Simulation summary

* BiSbS3 [Pnma]: r2SCAN+rVV10 shifted to the HSE06 gap refractive index extrapolated to infinite wavelength 3.41, high-frequency relative permittivity 11.7, optical constant n at 589 nm 4.19, long-wavelength Δn 0.375, refractive-index anisotropy at 589 nm 0.556, optical absorption edge at 1 μm⁻¹ (direct transitions only) 1.94 eV
* Ca2N2S [C2/c], -0.8% axial strain in the [010] direction: LDA density of states within about 0.2 eV of the Fermi energy 0.493 states/eV per atom
* Zn2InO6P [C2/c]: r2SCAN shifted to the HSE06 gap refractive index extrapolated to infinite wavelength 1.80, high-frequency relative permittivity 3.25, optical constant n at 589 nm 1.83, long-wavelength Δn 0.037, refractive-index anisotropy at 589 nm 0.038, Abbe's number 44
* K3Pm2TmSe6 [C2/m]: r2SCAN+rVV10 shifted to the HSE06 gap refractive index n for 589 nm light polarised normal to (001) 2.31, refractive index n along [010] at λ = 589 nm 2.50, refractive index for 589 nm light polarised parallel to the a-axis 2.50
* GaTbRb2Si4O12 [C2/c]: r2SCAN Si–O nearest-neighbor distance 1.60 angstrom, Ga–O nearest-neighbor distance 1.81 angstrom, Tb–O nearest-neighbor distance 2.24 angstrom, Rb–O nearest-neighbor distance 2.84 angstrom
* NiVSc2O6 [P2_1/c]: r2SCAN E_form -2.96 eV per atom
* beta-trisilicon tetranitride [P6_3/m], boron incorporated on the nitrogen sublattice, on the 2c lattice site with fractional coordinates 1/3, 2/3, 0.25: DD-RSH-CAM emission bandwidth at room temperature for hole capture by a center of charge -1 0.68 eV
* InCu4Tb(100) slab [F-43m], outermost layer half a layer of Tb, subsurface 2 Cu: r2SCAN electron work function 3.03 eV
* In2TlNaCl4 [P2/m]: r2SCAN+rVV10 splitting of the top two valence bands 1.92 eV
* VMnMg2O6 [P1]: r2SCAN+U second-order elastic constant C24 26.4 GPa, second-order elastic constant C25 -0.7 GPa, second-order elastic constant C26 4.2 GPa, second-order elastic constant C34 12.5 GPa, second-order elastic constant C35 -17.9 GPa, second-order elastic constant C36 3.8 GPa
* ordered Hf0.5Zr0.5Al2 [F-43m]: r2SCAN second-order elastic constant C11 276 GPa, second-order elastic constant C12 49.5 GPa, second-order elastic constant C44 101 GPa
* Y8SbP3Te4 [R-3m]: r2SCAN+rVV10 reflection dip wavelength λ_dip 740 nm, reflectivity at the bottom of the spectral dip 20 %
* Fe2Ca3O6 [I4/mmm]: r2SCAN+U energy separation to the next valence band of the same spin 0.00 eV
* PtGe2/Si(110) interface: r2SCAN specific interface energy γ_i 0.23 J m-2
* CsTaS3 [P63mc]: HSE06 computed direct band gap 1.06 eV
* ZnTe [F-43m], (110) surface, 12.8 Å film: HSE06@PBE computed smallest valence-to-conduction band gap at the same k-point 2.460 eV [measured: bulk ZnTe (F-43m): band gap 2.3 eV (300 K)]